Formula  Symmetry  Case  Method  Remark  Maximum power factor divided by relaxation time at room temperature [×10¹⁰ W/(m K² s)]  Maximum power factor divided by relaxation time at 600 K [×10¹⁰ W/(m K² s)]  Maximum power factor divided by relaxation time at 900 K [×10¹⁰ W/(m K² s)]
alpha-Ce(SO4)2·4H2O  -  mobile electrons  HSE06 + spin-orbit coupling  The electrons are so heavy that they may hop rather than move in bands, which the calculation assumes  0.54  0.37  0.27
BaGeTeO6  P312  mobile electrons  r²SCAN + spin-orbit coupling  -  2.9  7.9  14